{"compound": "smirnite (Bi2O2(TeO3))", "method": "PBE0", "net spin moment [Bohr magnetons per atom]": 0.00}
{"compound": "K2CrOCl5", "space_group": "Cm", "method": "SCAN", "net spin moment [Bohr magnetons per atom]": 0.11}
{"compound": "KFe(HPO3)2", "space_group": "P63mc", "method": "r2SCAN+U", "net spin moment [Bohr magnetons per atom]": 0.00}
{"compound": "La2CoGa", "space_group": "P21/m", "method": "r2SCAN", "net spin moment [Bohr magnetons per atom]": 0.00}
{"compound": "RbLiMnBr4", "space_group": "P21/m", "method": "r2SCAN+U+rVV10", "net spin moment [Bohr magnetons per atom]": 0.00}
{"compound": "Fr2CoS2", "space_group": "Ibam", "method": "r2SCAN+rVV10", "net spin moment [Bohr magnetons per atom]": 0.00}
{"compound": "C10H18MnN2O8", "space_group": "P21/c", "method": "r2SCAN+rVV10", "net spin moment [Bohr magnetons per atom]": 0.00}
{"compound": "Co2Ni2Cu3", "space_group": "Imm2", "system": "at 16 GPa", "method": "r2SCAN", "net spin moment [Bohr magnetons per atom]": 0.67}